Simulation summary

r2SCAN+rVV10, harmonic, at constant volume run on Cu2 In2 Mg1 S5 (space group C222_1) finished: CV(298 K) from r2SCAN harmonic phonons = 226 J/(mol K)